We ran r²SCAN+rVV10 on C16H12CoO6 in P2_1/c, #14 and found that its electrons per atom (filled shells, Co 3d) is 7.2, its band centre from the valence band top (filled shells, Co 3d) is -1.84 eV, its electrons per atom (filled shells, H 1s) is 0.7, its band centre from the valence band top (filled shells, H 1s) is -6.76 eV, its electrons per atom (filled shells, C 2p) is 2.6 and its band centre from the valence band top (filled shells, C 2p) is -6.20 eV.

We ran r²SCAN on HfNi6Al6 in Immm, #71 and found that its electrons per atom (filled shells, Hf 5d) is 3.3, its band centre from the Fermi level (filled shells, Hf 5d) is -2.69 eV, its electrons per atom (filled shells, Ni 3d) is 8.9, its band centre from the Fermi level (filled shells, Ni 3d) is -2.30 eV, its electrons per atom (filled shells, Al 3p) is 2.4 and its band centre from the Fermi level (filled shells, Al 3p) is -3.99 eV.

We ran r²SCAN on KTaWO6 in Ima2, #46 and found that its electrons per atom (filled shells, O 2p) is 4.9 and its band centre from the valence band top (filled shells, O 2p) is -2.18 eV.

We ran r²SCAN on Ba2Ti6O11N2 in Cm and found that its electrons per atom (filled shells, N 2p) is 4.1 and its band centre from the valence band top (filled shells, N 2p) is -1.67 eV.

We ran r²SCAN on La3NbN4 in Pmn2_1, #31 and found that its electrons per atom (filled shells, N 2p) is 4.0 and its band centre from the Fermi level (filled shells, N 2p) is -3.96 eV.

When Hf2TiIrAu2Al3 in Amm2, #38 is calculated with r²SCAN, the electrons per atom (filled shells, Hf 5d) is 3.0, the band centre from the Fermi level (filled shells, Hf 5d) is -2.50 eV, the electrons per atom (filled shells, Ti 3d) is 2.8, the band centre from the Fermi level (filled shells, Ti 3d) is -1.61 eV, the electrons per atom (filled shells, Ir 5d) is 8.1 and the band centre from the Fermi level (filled shells, Ir 5d) is -3.46 eV.

When C2H10Co2F4N2O6P2 in C2/c is calculated with r²SCAN+rVV10, the electrons per atom (filled shells, F 2p) is 5.6 and the band centre from the valence band top (filled shells, F 2p) is -5.84 eV.

When Rb5Fe3O6 in I-42d, #122 is calculated with r²SCAN+U, the electrons per atom (filled shells, Rb 4p) is 6.0, the band centre from the valence band top (filled shells, Rb 4p) is -10.83 eV, the electrons per atom (filled shells, Fe 3d) is 6.0, the band centre from the valence band top (filled shells, Fe 3d) is -3.66 eV, the electrons per atom (filled shells, O 2p) is 5.3 and the band centre from the valence band top (filled shells, O 2p) is -2.28 eV.

When TaAgAu in P4/nmm, #129 is calculated with r²SCAN, the electrons per atom (filled shells, Ta 5d) is 4.0, the band centre from the Fermi level (filled shells, Ta 5d) is -2.26 eV, the electrons per atom (filled shells, Ag 4d) is 9.9, the band centre from the Fermi level (filled shells, Ag 4d) is -4.65 eV, the electrons per atom (filled shells, Au 5d) is 9.6 and the band centre from the Fermi level (filled shells, Au 5d) is -5.10 eV.

We ran r²SCAN on Co2ZnAl in Fm-3m, #225 and found that its electrons per atom (filled shells, Co 3d) is 8.1, its band centre from the Fermi level (filled shells, Co 3d) is -1.60 eV, its electrons per atom (filled shells, Zn 3d) is 9.9, its band centre from the Fermi level (filled shells, Zn 3d) is -7.28 eV, its electrons per atom (filled shells, Al 3p) is 2.7 and its band centre from the Fermi level (filled shells, Al 3p) is -3.94 eV.

We ran r²SCAN on YNb4N6 in Cmcm, #63 and found that its electrons per atom (filled shells, Y 4d) is 1.4, its band centre from the Fermi level (filled shells, Y 4d) is -4.40 eV, its electrons per atom (filled shells, Nb 4d) is 3.2, its band centre from the Fermi level (filled shells, Nb 4d) is -4.40 eV, its electrons per atom (filled shells, N 2p) is 4.1 and its band centre from the Fermi level (filled shells, N 2p) is -4.74 eV.

When Sc3N2 in P-3m1 is calculated with r²SCAN, the electrons per atom (filled shells, Sc 3d) is 1.6, the band centre from the Fermi level (filled shells, Sc 3d) is -2.86 eV, the electrons per atom (filled shells, N 2p) is 4.2 and the band centre from the Fermi level (filled shells, N 2p) is -4.26 eV.

We ran r²SCAN on LaY3Ga2 in Pmc2_1, #26 and found that its electrons per atom (filled shells, Ga 4s) is 1.2, its band centre from the Fermi level (filled shells, Ga 4s) is -6.04 eV, its electrons per atom (filled shells, Ga 4p) is 2.6 and its band centre from the Fermi level (filled shells, Ga 4p) is -1.39 eV.

When CaSiF6·2H2O in P2_1/c, #14 is calculated with r²SCAN, the electrons per atom (filled shells, H 1s) is 0.3, the band centre from the valence band top (filled shells, H 1s) is -5.58 eV, the electrons per atom (filled shells, Si 3p) is 0.6, the band centre from the valence band top (filled shells, Si 3p) is -4.55 eV, the electrons per atom (filled shells, O 2p) is 5.0 and the band centre from the valence band top (filled shells, O 2p) is -2.48 eV.

We ran r²SCAN on β1-Cu3Al and found that its electrons per atom (filled shells, Cu 3d) is 9.7, its band centre from the Fermi level (filled shells, Cu 3d) is -3.52 eV, its electrons per atom (filled shells, Al 3p) is 2.9 and its band centre from the Fermi level (filled shells, Al 3p) is -3.94 eV.

We ran r²SCAN on Sc2MgAu6 in C2/m and found that its electrons per atom (filled shells, Sc 3d) is 1.9, its band centre from the Fermi level (filled shells, Sc 3d) is -2.58 eV, its electrons per atom (filled shells, Au 5d) is 9.7 and its band centre from the Fermi level (filled shells, Au 5d) is -4.80 eV.

We ran r²SCAN on TbIrGe in Pnma, #62 and found that its electrons per atom (filled shells, Ge 4p) is 2.9 and its band centre from the Fermi level (filled shells, Ge 4p) is -3.58 eV.

When vacancy-ordered double perovskite Cs2TiCl6 is calculated with r²SCAN+rVV10, the electrons per atom (filled shells, Cs 5p) is 6.0, the band centre from the valence band top (filled shells, Cs 5p) is -5.71 eV, the electrons per atom (filled shells, Ti 3d) is 2.4, the electrons per atom (filled shells, Cl 3p) is 5.5 and the band centre from the valence band top (filled shells, Cl 3p) is -1.34 eV.

We ran r²SCAN+rVV10 on LiTl2RhCl6 in P-3m1 and found that its electrons per atom (filled shells, Tl 6s) is 2.0, its band centre from the valence band top (filled shells, Tl 6s) is -3.43 eV, its electrons per atom (filled shells, Tl 6p) is 0.7, its electrons per atom (filled shells, Rh 4d) is 7.6, its band centre from the valence band top (filled shells, Rh 4d) is -2.16 eV and its electrons per atom (filled shells, Cl 3p) is 5.4.

We ran r²SCAN on Ti5Mn4Au in P4/mmm, #123 and found that its electrons per atom (filled shells, Ti 3d) is 2.9, its band centre from the Fermi level (filled shells, Ti 3d) is -1.83 eV, its electrons per atom (filled shells, Mn 3d) is 6.0, its band centre from the Fermi level (filled shells, Mn 3d) is -1.78 eV, its electrons per atom (filled shells, Au 5d) is 9.6 and its band centre from the Fermi level (filled shells, Au 5d) is -5.51 eV.

When Ba2GaAl4Ge3 in P-4m2, #115 is calculated with r²SCAN, the electrons per atom (filled shells, Ba 5p) is 5.9, the band centre from the Fermi level (filled shells, Ba 5p) is -14.19 eV, the electrons per atom (filled shells, Ga 4s) is 1.2, the band centre from the Fermi level (filled shells, Ga 4s) is -6.29 eV, the electrons per atom (filled shells, Ga 4p) is 2.4 and the band centre from the Fermi level (filled shells, Ga 4p) is -3.02 eV.

We ran r²SCAN on Dy3CoGaS7 in P6_3, #173 and found that its electrons per atom (filled shells, S 3p) is 4.7 and its band centre from the valence band top (filled shells, S 3p) is -2.64 eV.

We ran r²SCAN on WPd12Al3 in P4/mmm, #123 and found that its electrons per atom (filled shells, W 5d) is 4.6, its band centre from the Fermi level (filled shells, W 5d) is -3.64 eV, its electrons per atom (filled shells, Pd 4d) is 9.3, its band centre from the Fermi level (filled shells, Pd 4d) is -3.10 eV, its electrons per atom (filled shells, Al 3p) is 1.9 and its band centre from the Fermi level (filled shells, Al 3p) is -3.88 eV.

When CoGaGe in P4/nmm, #129 is calculated with r²SCAN, the electrons per atom (filled shells, Co 3d) is 8.0, the band centre from the Fermi level (filled shells, Co 3d) is -1.97 eV, the electrons per atom (filled shells, Ga 4s) is 1.1, the band centre from the Fermi level (filled shells, Ga 4s) is -6.98 eV, the electrons per atom (filled shells, Ga 4p) is 2.1 and the band centre from the Fermi level (filled shells, Ga 4p) is -4.63 eV.